DFT results

WC predicts that ZrVN2 [P-3m1, trigonal] (remark: doubtful) has a unit cell volume of 42.02 Å³ and a number of atoms in the cell of 4. GGA-PBE gives LiPdBeAl [F-43m] a unit cell volume of 202.6 Å³ and a number of formula units Z of 4. r2SCAN+rVV10 gives C17H13FN2OS [P-1] a unit cell volume (70 atoms) of 674.8 Å³ and a volume per atom of 9.640 Å³. r2SCAN+rVV10 predicts that RhBrCl2 [C2/m] has a unit cell volume of 369.8 Å³ and a number of atoms in the cell of 16.